DFT results

We ran r²SCAN on W$_5$NbTa$_6$ [Immm] and found that its plasma frequency is 6.90 eV, its Fermi-surface rms average of v$_F$ is 6.05 ×10⁵ m/s, its interconnect figure of merit ρλ is 6.86 ×10⁻¹⁶ Ω m², its minimum plasma frequency is 6.45 eV, its maximum plasma frequency is 7.70 eV and its figure of merit ρλ along the optimal transport axis is 5.59 ×10⁻¹⁶ Ω m².

We ran r2SCAN+rVV10 on Ni3GaP3 [P63/mmc] and found that its atomic volume is 13 Å3/atom.

We ran r²SCAN on Cu$_3$Pt$_2$Mn [Fddd] and found that its E$_{form}$ is -0.3 eV/atom.

We ran GGA-PBEsol on Ag$_3$Cu$_3$Ti$_2$ [Pmm2] ((001)-plane biaxial strain: +1.2%) and found that its density of states N(E) averaged over approximately E$_F$ ± 0.2 eV is 0.700 states/eV per atom, its strain-induced change in total energy is 2.416 meV/atom and its average of the two in-plane principal stresses (tension taken as positive) is 2.656 GPa.

When IrAuBr$_4$ [C2/c] is calculated with r2SCAN+rVV10, the ⟨q$_{Bader}$⟩(Au) is 0.22 e, the ⟨q$_{Bader}$⟩(Ir) is 0.67 e and the ⟨q$_{Bader}$⟩(Br) is -0.22 e.

When Ca4Zn3Ga [R-3m] is calculated with r²SCAN, the CIELAB lightness is 79, the CIELAB a* is 1, the b* (CIELAB color) is -5 and the chroma in the CIE L*a*b* colour space is 5.

When W$_2$TiScC$_3$ [Cm] is calculated with r²SCAN, the Sc 3d partial density of states at the Fermi level per eV per Sc atom is 0.28, the Ti 3d partial density of states at the Fermi level per eV per Ti atom is 0.42, the W 5d partial density of states at the Fermi level per eV per W atom is 0.71 and the C 2p partial density of states at the Fermi level per eV per C atom is 0.13.

We ran r2SCAN+rVV10 on amorphous Y$_{35.3}$Hf$_{3.9}$O$_{60.8}$ (remark: a learned potential made the glass) and found that its density is 5.53 g/cm^3.